r2SCAN predicts that SrZrP2 (space group R-3m) has a resistivity–mean free path product along the worst axis of 109 ×10⁻¹⁶ Ω m².
r2SCAN gives vanadium-gallium (space group P4/mmm) a resistivity–mean free path product along the worst axis of 26.2 ×10⁻¹⁶ Ω m².